First-principles data

1. BaZnAg2Ga [I4mm]: HSE06 unit-cell volume 240.3 Å³, number of atoms in the cell 10
2. NiSe5SF2 [P1]: r2SCAN+rVV10 unit cell volume 189.2 Å³, number of formula units Z 1
3. NiSi2 (nickel disilicide) [Fm-3m]: PBEsol unit cell volume 156.4 Å³, number of atoms in the cell 12
4. Hf2Ti2C3N [R-3m]: PBEsol cell volume (hexagonal axes) 261.7 Å³, number of atoms in the cell 24
5. CaAuGa [Pnma]: r2SCAN volume of the conventional unit cell 254.4 Å³, number of atoms in the cell 12, volume per atom 21.20 Å³
6. InGa5BSb7 [R3m]: PBEsol volume of the unit cell (hexagonal axes) 1167 Å³, number of atoms in the cell 42
7. K3HoBr6 [P21/c]: r2SCAN+rVV10 volume of the conventional unit cell (20 atoms) 686.4 Å³
8. Zr3SiO8 [P2/m]: PBEsol volume of the conventional unit cell 138.3 Å³, number of atoms in the cell 12, volume per atom 11.52 Å³